DFT results

monoclinic MnSi31B16P16 in #5
functional: DFT-r2SCAN
unit cell volume (Z = 2): 1952 Å³

NbMnNiIr in Pmmm
functional: DFT-r2SCAN
unit cell volume (Z = 1): 55.28 Å³

tetragonal Y2SbAs in #141
functional: r²SCAN+rVV10
unit cell volume: 432.6 Å³
number of formula units Z: 4

trigonal KNaCd2Bi2 in #164
functional: PET-OMAD-S (machine-learned potential)
unit cell volume: 184.4 Å³
number of atoms in the cell: 6

monoclinic TiNiSnS3 in #11
functional: vdW-DF2
unit cell volume: 256.3 Å³
number of atoms in the cell: 12
volume per atom: 21.36 Å³

rhombohedral MgCoPdO3 in #160
functional: r²SCAN+U
unit cell volume (hexagonal axes, Z = 3): 183.6 Å³

trigonal Sn3N4 in #159
functional: PET-OMAD-S (machine-learned potential)
unit cell volume (Z = 4): 473.3 Å³

LuCuTe2 in P3m1
functional: r²SCAN+D4
unit cell volume: 108.0 Å³
number of atoms in the cell: 4

monoclinic Sn2GeSiO8 in #12
functional: r²SCAN+rVV10
unit cell volume: 244.5 Å³
number of formula units Z: 2

hexagonal Ti2Sn in #194
functional: SevenNet-0 (machine-learned potential)
unit cell volume (Z = 2): 111.2 Å³
volume per atom: 18.53 Å³

AgBrCl in P2/m
functional: r²SCAN+D3(BJ)
unit cell volume (Z = 2): 154.6 Å³
volume per atom: 25.77 Å³

trigonal In3Al3As2Sb4 in #156
functional: TPSSh
unit cell volume (Z = 1): 361.2 Å³

BaLu2CuO5 in Pnma
functional: r²SCAN+U
unit cell volume (Z = 4): 473.0 Å³

tetragonal K2MnCl4Br2 in #139
functional: DFT-HSE06
unit cell volume: 510.1 Å³
number of formula units Z: 2
volume per atom: 28.34 Å³

infinite-layer LaNiO2
functional: PET-OMat-S (machine-learned potential)
unit cell volume: 53.79 Å³
number of atoms in the cell: 4

orthorhombic Ta6MoW4Ru in #44
functional: r²SCAN+rVV10
unit cell volume (24 atoms): 394.6 Å³